PBEsol predicts that Ni5Cu5Co2 [C2/m, no. 12] has a unit cell volume of 258.2 Å³ and a number of atoms in the cell of 24.

PBEsol gives C3H9Br2IS [C2/c, no. 15] a unit cell volume of 1964 Å³ and a number of atoms in the cell of 128.

PET-OMat-S (machine-learned potential) predicts that ordered Mg0.25Cd0.25Hg0.5Te0.375Se0.625 [I4mm, no. 107] has a unit cell volume (32 atoms) of 820.1 Å³ and a volume per atom of 25.63 Å³.

LDA predicts that PbMgO2 [P4/nmm, no. 129] has a unit cell volume of 138.1 Å³, a number of atoms in the cell of 8 and a volume per atom of 17.26 Å³.

r2SCAN predicts that Sc3ZnMg5As6 [R3, no. 146] has a unit cell volume (hexagonal axes, Z = 3) of 930.5 Å³.

r2SCAN+rVV10 predicts that WCa6H12 [R-3, no. 148] has a unit cell volume (hexagonal axes, 57 atoms) of 718.2 Å³.

PBE gives Ru7U4As6 [Im-3m, no. 229] a unit cell volume (34 atoms) of 580.0 Å³ and a volume per atom of 17.06 Å³.

MACE-MPA-0 (machine-learned potential) gives Cu2Sc3GaO8 [R-3m] a unit cell volume (hexagonal axes, 42 atoms) of 497.0 Å³.

r2SCAN predicts that Sr2AgZn2P3 [P63/mmc] has a unit cell volume (Z = 2) of 348.6 Å³.

r2SCAN predicts that Ni15Mn2Sr2 [R-3m, no. 166] has a unit cell volume (hexagonal axes) of 751.3 Å³ and a number of atoms in the cell of 57.

AM05 predicts that ZnHgCd2S4 [P3m1, no. 156] has a unit cell volume of 192.9 Å³ and a number of formula units Z of 1.

r2SCAN+rVV10 gives cubic Laves phase Rh2Ca a unit cell volume of 417.4 Å³ and a number of formula units Z of 8.

PBE predicts that perovskite-type Rh3YB [Pm-3m, no. 221] has a unit cell volume (Z = 1) of 74.15 Å³.

PBEsol gives MgLiCuGeSTe3 [P1] a unit cell volume (8 atoms) of 210.4 Å³ and a volume per atom of 26.30 Å³.

SevenNet-l3i5 (machine-learned potential) gives TaZrLuO6 [P4_2nm, no. 102] a unit cell volume (18 atoms) of 234.9 Å³ and a volume per atom of 13.05 Å³.

HSE06 predicts that Au2Cr [Pnma, no. 62] has a unit cell volume of 206.1 Å³, a number of formula units Z of 4 and a volume per atom of 17.18 Å³.

PBEsol predicts that Cs3NaTe4 [Immm] has a unit cell volume of 754.6 Å³ and a number of atoms in the cell of 16.

AM05 gives K2GeClBr3 [Immm, no. 71] a unit cell volume (14 atoms) of 472.6 Å³.

r2SCAN gives Pd4CsAs2 [R-3m, no. 166] a unit cell volume (hexagonal axes) of 459.5 Å³, a number of atoms in the cell of 21 and a volume per atom of 21.88 Å³.

r2SCAN gives Zn5Rh6B [Immm, no. 71] a unit cell volume of 305.3 Å³, a number of formula units Z of 2 and a volume per atom of 12.72 Å³.

optB88-vdW gives Bi2Pb2Te5 [P-3m1, no. 164] a unit cell volume of 337.6 Å³ and a number of atoms in the cell of 9.

r2SCAN gives Ga4AlMn3Co8 [Pm-3m, no. 221] a unit cell volume (16 atoms) of 184.3 Å³.

r2SCAN+rVV10 predicts that PtNiMg2Sb2 [P-4m2, no. 115] has a unit cell volume (6 atoms) of 116.0 Å³.

r2SCAN predicts that LaZnGaO4 [I-4] has a unit cell volume (14 atoms) of 194.2 Å³.

r2SCAN gives ThLi2As2 [P-3m1, no. 164] a unit cell volume (5 atoms) of 112.0 Å³.

MACE-MPA-0 (machine-learned potential) predicts that AuLa2Ge [P4/mmm, no. 123] has a unit cell volume of 107.6 Å³ and a number of atoms in the cell of 4.

r2SCAN predicts that Nb35MnN18 [P1, no. 1] has a unit cell volume of 725.8 Å³ and a number of formula units Z of 1.

BEEF-vdW gives NbS [P-6m2] a unit cell volume (2 atoms) of 31.46 Å³.

r2SCAN predicts that VZrTaN3 [P3, no. 143] has a unit cell volume (12 atoms) of 133.8 Å³.

r2SCAN gives Ru6WTi2Ta3 [Imm2, no. 44] a unit cell volume of 363.8 Å³ and a number of formula units Z of 2.

r2SCAN gives SrMnTeO6 [P312] a unit cell volume of 121.1 Å³ and a number of formula units Z of 1.

HSE06+D3 gives columbite Nb2CoO6 (remark: D3 may have made this false) a unit cell volume of 400.0 Å³ and a number of atoms in the cell of 36.